Simulation summary

We ran r2SCAN+rVV10 shifted to the HSE06 gap on Tl2AgCaBr5 [Cmc21] and found that its n∞ is 2.07, its optical dielectric constant is 4.28, its n at 589 nm is 2.15, its optical birefringence (λ → ∞) is 0.024, its Δn at 589 nm is 0.030 and its Abbe number Vd is 19.